First-principles data

At the DFT (PBE) level, rubidium fluoride (RbF) (space group P63/mmc, #194) shows a cell volume (Z = 2) of 114.1 Å³.
At the r2SCAN+rVV10 level, CoNiO5P (space group C2/c, #15) shows a volume of the conventional unit cell of 321.3 Å³, a number of formula units Z of 4 and a volume per atom of 10.04 Å³.
According to r2SCAN+rVV10, magnesium hexafluorostannate (MgSnF6) (space group R-3, #148) has a unit cell volume (hexagonal axes) of 304.5 Å³ and a number of formula units Z of 3.
According to PET-MAD-S 1.6 (machine-learned potential), PbSi (space group I-4m2, #119) has a cell volume of 98.00 Å³ and a number of formula units Z of 2.
According to r2SCAN meta-GGA, AsCsCu (space group C2/m, #12) has a unit cell volume (12 atoms) of 377.1 Å³.
According to r2SCAN meta-GGA, Mg4GeS2O3 (space group Cm) has a volume of the unit cell of 303.8 Å³ and a number of formula units Z of 2.
According to DFT (PBE), AlGa4N6Y (space group Cm, #8) has a cell volume of 299.9 Å³ and a number of formula units Z of 2.
According to r2SCAN+rVV10, Ba2InNbO6 (space group Fm-3m) has a cell volume V of 567.6 Å³ and a number of formula units Z of 4.
According to MACE-MPA-0 (machine-learned potential), Co4CuIn (space group F-43m, #216) has a unit cell volume of 311.4 Å³, a number of formula units Z of 4 and a volume per atom of 12.98 Å³.
At the r2SCAN meta-GGA level, Pb2HfS4 (space group Pbam) shows a unit cell volume of 352.7 Å³ and a number of atoms in the cell of 14.
At the DFT (PBEsol) level, IrNiFe2Ag3 (space group Cm) shows a unit cell volume (Z = 2) of 196.7 Å³.
According to MACE-MPA-0 (machine-learned potential), LaCo2Zn2 (space group I4/mmm) has a cell volume (10 atoms) of 174.0 Å³.